Calculations on monoclinic SrGe2O5 (C2/c) with r2SCAN shifted to the HSE06 gap yield a n(589 nm) at 11° from the a axis of 1.83, a real part of the refractive index for E ∥ b at 589 nm of 1.87 and a 589 nm refractive index for polarization 34° off the c-axis of 1.87.
With r2SCAN+rVV10 shifted to the HSE06 gap, we obtain for tetragonal BaYS2F (P4/mmm) a real part of the refractive index at 589 nm with the electric field perpendicular to c of 2.29 and a refractive index n in the crystallographic c direction at λ = 589 nm of 2.05.
Calculations on Sm2Ti2O5S2 (I4/mmm) with r2SCAN shifted to the HSE06 gap yield a real part of the refractive index at 589 nm with the electric field perpendicular to c of 2.50 and a refractive index n in the crystallographic c direction at λ = 589 nm of 2.54.
Calculations on CaFeAmO4 (Cmc21) with r2SCAN+U shifted to the HSE06 gap yield an index of refraction along a at a wavelength of 589 nm of 2.16, a real part of the refractive index for E ∥ b at 589 nm of 2.28 and a refractive index n in the crystallographic c direction at λ = 589 nm of 2.24.
With r2SCAN+U shifted to the HSE06 gap, we obtain for triclinic V4O5F7 (P1) a 589 nm refractive index for polarization 53° off the c-axis of 1.96, a n(589 nm) at 36° from the a axis of 2.04 and a refractive index at 589 nm for light polarized at 39° to b of 2.27.
Calculations on triclinic SrCa2SbO6 (P1) with r2SCAN shifted to the HSE06 gap yield a 589 nm refractive index for polarization 13° off the c-axis of 2.22, a 589 nm index of refraction with vibration direction approximately normal to (100) of 1.93 and a refractive index at 589 nm for light polarized at 12° to b of 2.40.
With r2SCAN shifted to the HSE06 gap, we obtain for tetragonal ordered Ba0.25Sr2.75AlO4F (P422) a real part of the refractive index at 589 nm with the electric field perpendicular to c of 1.79 and a refractive index n in the crystallographic c direction at λ = 589 nm of 1.77.
With r2SCAN+rVV10 shifted to the HSE06 gap, we obtain for PN4H8I (P4/nbm) a real part of the refractive index at 589 nm with the electric field perpendicular to c of 1.73 and a refractive index n in the crystallographic c direction at λ = 589 nm of 1.66.
With r2SCAN shifted to the HSE06 gap, we obtain for monoclinic Rb3TaF7 (Cm) a real part of the refractive index for E ∥ b at 589 nm of 1.46, a n(589 nm) at 8° from the a axis of 1.47 and a refractive index approximately perpendicular to (001) at a wavelength of 589 nm of 1.52.
Calculations on C32H30Fe2N4O2 (P-1) with r2SCAN+rVV10 shifted to the HSE06 gap yield a n(589 nm) at 25° from the a axis of 1.79, a refractive index at 589 nm for light polarized at 26° to b of 1.82 and a 589 nm refractive index for polarization 43° off the c-axis of 1.96.
Calculations on K3CaHg2F9 (P-3m1) with r2SCAN shifted to the HSE06 gap yield a real part of the refractive index at 589 nm with the electric field perpendicular to c of 1.53 and a refractive index n in the crystallographic c direction at λ = 589 nm of 1.52.
With r2SCAN+rVV10 shifted to the HSE06 gap, we obtain for orthorhombic CsAmI3 (Cmcm) an index of refraction along a at a wavelength of 589 nm of 2.44, a real part of the refractive index for E ∥ b at 589 nm of 2.04 and a refractive index n in the crystallographic c direction at λ = 589 nm of 2.10.
With r2SCAN shifted to the HSE06 gap, we obtain for trigonal CsRbPtF6 (P-31c) a real part of the refractive index at 589 nm with the electric field perpendicular to c of 1.52 and a refractive index n in the crystallographic c direction at λ = 589 nm of 1.50.
With r2SCAN shifted to the HSE06 gap, we obtain for monoclinic CaSe2O6 (P21/c) a real part of the refractive index for E ∥ b at 589 nm of 1.68, a n(589 nm) at 15° from the a axis of 1.75 and a 589 nm refractive index for polarization 21° off the c-axis of 1.78.
Calculations on monoclinic Na2USnCl8 (P2/m) with r2SCAN+U shifted to the HSE06 gap yield a n(589 nm) at 37° from the a axis of 1.76, a 589 nm refractive index for polarization 39° off the c-axis of 1.86 and a real part of the refractive index for E ∥ b at 589 nm of 1.90.
Calculations on monoclinic Cs2VTe2S (C2/m) with r2SCAN+rVV10 shifted to the HSE06 gap yield a real part of the refractive index for E ∥ b at 589 nm of 2.11, a n(589 nm) at 4° from the a axis of 2.72 and a refractive index approximately perpendicular to (001) at a wavelength of 589 nm of 2.82.